With r²SCAN, we obtain for LaNi5In [P63/mmc] a cell volume V of 415.2 Å³, a number of atoms in the cell of 28 and a volume per atom of 14.83 Å³.
With PBEsol, we obtain for CaPbSe₂ [R3̄m] a unit-cell volume (hexagonal axes) of 324.4 Å³, a number of formula units Z of 3 and a volume per atom of 27.03 Å³.
With r²SCAN, we obtain for SmGdO₂Cl₂ [P4mm] a volume of the unit cell (Z = 1) of 105.9 Å³.
With MACE-MPA-0 (machine-learned potential), we obtain for AlZn₂SbO₆ [R3] a unit cell volume (hexagonal axes) of 313.6 Å³ and a number of formula units Z of 3.
Calculations on Fe₃CoAl₄ [P4/mmm] with MACE-MPA-0 (machine-learned potential) yield a cell volume V (8 atoms) of 92.82 Å³ and a volume per atom of 11.60 Å³.
With PBEsol, we obtain for Ga₂O₃ [R3m] a unit-cell volume (hexagonal axes, 15 atoms) of 154.2 Å³ and a volume per atom of 10.28 Å³.
Calculations on Ba₂Ru₄As₃P [Amm2] with SevenNet-l3i5 (machine-learned potential) yield a conventional cell volume (20 atoms) of 431.2 Å³.
With r2SCAN+rVV10, we obtain for Tl₆MoO₁₂ [R3̄] a conventional cell volume (hexagonal axes) of 766.3 Å³ and a number of atoms in the cell of 57.
With r²SCAN, we obtain for YPd₁₂Bi₃ [P4/mmm] a volume of the unit cell of 275.4 Å³, a number of formula units Z of 1 and a volume per atom of 17.21 Å³.
With PBEsol, we obtain for Ag7Ga [Pmmm] a volume of the unit cell of 132.3 Å³ and a number of formula units Z of 1.
With r²SCAN, we obtain for AuAs₃O₈ [C2/m] a cell volume (Z = 2) of 345.8 Å³.
Calculations on LuNi₂B₂C [I4/mmm] with r2SCAN0 yield a unit-cell volume (12 atoms) of 123.2 Å³ and a volume per atom of 10.27 Å³.
Calculations on Pb₂Zn₃STe₄ [R3m] with PET-OMAD-S+D3(BJ) (machine-learned potential) yield a unit cell volume (hexagonal axes, Z = 3) of 913.4 Å³.
Calculations on MgZr₂O₅ [Cmcm] with SevenNet-0 (machine-learned potential) yield a unit cell volume (32 atoms) of 446.0 Å³.
Calculations on Mo3B [Cmcm] with MACE-MPA-0 (machine-learned potential) yield a unit cell volume of 210.0 Å³ and a number of atoms in the cell of 16.
With SevenNet-0 (machine-learned potential), we obtain for Ni₃Fe [Pmmn] a volume of the unit cell (Z = 2) of 87.78 Å³.